Calculated properties

Formula, Space group, System, Method, Result
lanthanum oxytelluride, "I4/mmm, tetragonal", antimony incorporated on the tellurium sublattice, "the study of a defect (r²SCAN, against HSE06's band edges, with one trapped carrier's self-interaction removed)", "formation energy of the defect with the Fermi level at mid-gap, under growth conditions that favour it 0.10 eV"
CdHgSTe, "R3m, rhombohedral", oxygen at an interstitial site, "the study of a defect (r²SCAN+rVV10, against HSE06's band edges)", "formation energy of the defect with the Fermi level at mid-gap, under growth conditions that favour it 1.60 eV; energy to form the interstitial from its elemental reservoir at a mid-gap Fermi level -0.38 eV"